{"compound": "orthorhombic Sc2Mo3O12", "method": "NEVPT2", "position of the Cr³⁺ ⁴T_2 absorption band [eV]": 1.90, "Cr³⁺ ⁴T1(F) band energy [eV]": 2.90}
{"compound": "Ba5Al4SnO13", "space_group": "#194", "method": "NEVPT2", "position of the Cr³⁺ ⁴T_2 absorption band [eV]": 1.94, "Cr³⁺ ⁴T1(F) band energy [eV]": 2.93}